Calculated properties

formula, space group, theory, net moment [μB/formula unit]
MoTiN2, No. 187, r2SCAN, 0.00